Computed values

Q: What does PBEsol give for WMoSi₄ [P4/mmm]?
A: The unit cell volume is 79.90 Å³ and the number of formula units Z is 1.

Q: What does PBEsol give for Sc₅AlN₆ [C2/m]?
A: The unit cell volume (Z = 2) is 257.2 Å³.

Task: estimate the HSE06 result for HfTi₂SiO₈ [Imm2].
Answer: unit cell volume (24 atoms) 243.8 Å³ and volume per atom 10.16 Å³

Q: What does PET-MAD-S 1.6 (machine-learned potential) give for Zr₆Ta₃IrRh₂ [Cmmm]?
A: The unit cell volume (24 atoms) is 455.9 Å³.

Task: estimate the PET-MAD-S 1.6 (machine-learned potential) result for AgBeSb [P6₃mc].
Answer: unit cell volume 119.6 Å³, number of formula units Z 2 and volume per atom 19.93 Å³

Task: estimate the PET-MAD-S 1.6 (machine-learned potential) result for Cu₂TiWO₆ [R3̄].
Answer: unit cell volume (hexagonal axes) 311.9 Å³ and number of atoms in the cell 30

Task: estimate the r²SCAN result for Er2Mg3Sb4 [P-3m1].
Answer: unit cell volume (18 atoms) 519.3 Å³

Q: What does r²SCAN give for Ti2MnRu [P4/mmm]?
A: The unit cell volume is 55.96 Å³ and the number of atoms in the cell is 4.

Q: What does PBEsol give for MnFe₂B [Pnma]?
A: The unit cell volume (16 atoms) is 146.4 Å³.

Q: What does r2SCAN+U give for K₂CuFeCl₆ [Fm3̄m]?
A: The unit cell volume (Z = 4) is 934.0 Å³.

Q: What does r²SCAN give for LaPdCu₂ [R3m]?
A: The unit cell volume (hexagonal axes, 12 atoms) is 232.1 Å³.

Q: What does PBEsol give for Mn₆Co₇ [R3̄m] (remark: doubtful: the run may have ended in a false, metastable or unconverged electronic or spin state)?
A: The unit cell volume (hexagonal axes, Z = 3) is 435.7 Å³.